Simulation summary

Compound; Symmetry; Case; Theory; Remark; Change in total cell magnetisation on addition of one hydrogen atom [Bohr magnetons]
Tb4Pb2C; #139; H interstitial defect; DFT-r2SCAN; 4f moments left out; 0.00